DFT results

Task: estimate the r²SCAN with HSE06 band edges result for the point defect Cu_{Be} in LiBeP [P4/nmm] (in the growth that favours it most).
Answer: defect formation energy of the 0 charge state for EF at the valence band edge 0.62 eV and defect formation energy of the -1 charge state for EF at the valence band edge 0.84 eV

Task: estimate the r²SCAN+rVV10 result for K2SrI2Cl2 [I4/mmm].
Answer: energy separation between the two highest valence bands 0.00 eV

Task: estimate the BLYP result for MoN2 [Fd-3m].
Answer: lowest Γ-point phonon frequency excluding acoustic modes (imaginary reported as negative) 76.74 cm⁻¹

Task: estimate the r2SCAN result for CaPtZn [Pnma].
Answer: interband imaginary permittivity ε″ at 0.5 eV 27, interband imaginary permittivity ε″ at 0.75 eV 38, interband imaginary permittivity ε″ at 1 eV 29, interband imaginary permittivity ε″ at 1.25 eV 18, interband imaginary permittivity ε″ at 1.5 eV 17 and interband imaginary permittivity ε″ at 2 eV 19

Task: estimate the r2SCAN result for Y6RhPt5 [Immm].
Answer: Re(ε) at 633 nm -6.0 and imaginary dielectric function ε2(633 nm) 9.8

Task: estimate the r2SCAN result for PdAu2Ga [Fmmm].
Answer: mean density of states in a window of roughly ±0.4 eV centred on EF 0.299 states/eV per atom

Task: estimate the r²SCAN+SOC result for electrons in the conduction band of BaZnSi [P63/mmc] (remark: The undoped crystal's own electrons and holes change the coefficient by 10 μV/K or more up to 10²¹ per cm³ at 300 K, up to 10²¹ at 600 K and up to 10²¹ at 900 K, and the second set's often at heavier doping and lower temperature too. Those values, of which some even have their sign reversed, hang on the overlap, and on giving electrons and holes the same relaxation time. r2SCAN can close a real gap. HSE06 gives these bands no gap).
Answer: 600 K Seebeck coefficient when doped to 1e+18 carriers per cubic centimeter -2 μV/K, 600 K Seebeck coefficient when doped to 1e+19 carriers per cubic centimeter -2 μV/K, 600 K Seebeck coefficient when doped to 1e+20 carriers per cubic centimeter -2 μV/K and 600 K Seebeck coefficient when doped to 1e+21 carriers per cubic centimeter -7 μV/K

Task: estimate the r2SCAN result for La2Al2GeS8 [Cmc21].
Answer: mean atomic volume 23 Å3/atom

Task: estimate the r2SCAN result for AlHfVO6 [P212121].
Answer: ΔHf -3.1 eV per atom

Q: What does r2SCAN give for Hf8C3N2 [C2/m]?
A: The mean atomic volume is 15 Å3/atom.

Task: estimate the HSE06 result for Fr2SnI6 [Fm-3m].
Answer: calculated direct gap Eg^dir 0.83 eV, calculated Eg (with SOC) 0.68 eV and calculated lowest direct energy gap with spin–orbit effects 0.68 eV

Task: estimate the r2SCAN result for FeGe3 [P-1].
Answer: modulus of elasticity in shear 45 GPa

Task: estimate the r²SCAN+rVV10 result for Sc2GeSe5 [P1].
Answer: total magnetic moment per atom 0.0 μB per atom

Task: estimate the r²SCAN+U result for MnSnI4 [C2/m].
Answer: barrier height for layer gliding 0.47 meV/Å² and sliding barrier ΔE_slide (larger value if there are two inequivalent gaps) 0.47 meV/Å²

Task: estimate the r2SCAN result for YbPdGa [Pnma].
Answer: interband imaginary permittivity ε″ at 3 eV 8.7 and interband imaginary permittivity ε″ at 5 eV 5.0

Q: What does r2SCAN give for In5Al [P4/mmm]?
A: The interband imaginary permittivity ε″ at 0.5 eV is 152, the interband imaginary permittivity ε″ at 0.75 eV is 102, the interband imaginary permittivity ε″ at 1 eV is 65, the interband imaginary permittivity ε″ at 1.25 eV is 43, the interband imaginary permittivity ε″ at 1.5 eV is 32 and the interband imaginary permittivity ε″ at 2 eV is 12.